Calculated properties

Formula; Symmetry; Theory; Remark; Result
U2SbN2; I4/mmm; SOGGA; -; "cell volume V 173.2 Å³; number of formula units Z 2"
A15 V3Sn; Pm-3n; DFT (PBEsol); -; unit cell volume (Z = 2) 117.6 Å³
triclinic K3LiBe7F18; P-1, No. 2; r2SCAN meta-GGA; -; "conventional cell volume 682.1 Å³; number of formula units Z 2"
tetragonal ScHfPd6; P4/mmm, No. 123; DFT (PBEsol); -; "unit cell volume 123.0 Å³; number of formula units Z 1"
triclinic Hg2Mo3I7Br; P-1, No. 2; r²SCAN+rVV10; -; unit cell volume (26 atoms) 869.7 Å³
hexagonal AlNb2B6; P6/mmm, No. 191; r2SCAN meta-GGA; -; "unit cell volume (Z = 1) 80.52 Å³; volume per atom 8.947 Å³"
rhombohedral Pb2MnSiO6; R3, No. 146; r²SCAN+U; -; "cell volume V (hexagonal axes) 468.0 Å³; number of atoms in the cell 30"
Mg2Zn3Se3Te2; R3m; DFT (PBEsol); -; "unit cell volume (hexagonal axes) 786.6 Å³; number of formula units Z 3"
tetragonal Ti4Ru5Si; P4/mmm, No. 123; DFT (PBEsol); -; "conventional cell volume 137.5 Å³; number of atoms in the cell 10; volume per atom 13.75 Å³"
monoclinic HfSbTe; C2/m, No. 12; r2SCAN meta-GGA; -; unit cell volume (Z = 4) 301.7 Å³
BaSb2O6; C2/c; DFT (PBEsol); doubtful: it relaxed to a cell whose proportions differ from the given one's by over 8%; cell volume (36 atoms) 555.9 Å³
tetragonal RhNiAl2; P4/mmm, No. 123; DFT (PBEsol); -; unit cell volume (Z = 1) 50.26 Å³
CuInTe2; I-42d; optB88-vdW; -; cell volume (Z = 4) 498.6 Å³
monoclinic Zn2P; C2/m, No. 12; r2SCAN meta-GGA; -; cell volume (12 atoms) 191.0 Å³
monoclinic (HNO3)2(Cl2); P21/c, No. 14; r²SCAN+D4; -; unit-cell volume (24 atoms) 335.3 Å³
rhombohedral CaGaSbS; R3m, No. 160; PET-OMat-S (machine-learned potential); -; "unit cell volume (hexagonal axes, Z = 3) 374.9 Å³; volume per atom 31.24 Å³"
tetragonal BiAlO3; I4/mcm, No. 140; SevenNet-0 (machine-learned potential); -; "unit cell volume (20 atoms) 219.4 Å³; volume per atom 10.97 Å³"
TaNbMoNi; F-43m; WC; -; volume of the conventional unit cell (Z = 4) 246.1 Å³
rhombohedral K3YI6; R-3, No. 148; HSE06 hybrid DFT; -; "cell volume (hexagonal axes) 1463 Å³; number of formula units Z 3; volume per atom 48.77 Å³"
tetragonal Mg2AgAlSe4; I-42m, No. 121; PET-OMAD-S (machine-learned potential); -; "volume of the conventional unit cell 401.6 Å³; number of formula units Z 2; volume per atom 25.10 Å³"
orthorhombic Cs5Rb6NaO12; Pmm2, No. 25; r2SCAN meta-GGA; -; "cell volume 567.0 Å³; number of atoms in the cell 24; volume per atom 23.63 Å³"
FeVO3; R3c; r²SCAN+U; -; "volume of the unit cell (hexagonal axes, Z = 6) 304.8 Å³; volume per atom 10.16 Å³"
cubic NbMnCoAl; F-43m, No. 216; DFT-LDA; -; volume of the unit cell (Z = 4) 198.8 Å³
BaIn4Bi2; C2/m; HSEsol+SOC; -; "unit cell volume 424.2 Å³; number of formula units Z 2; volume per atom 30.30 Å³"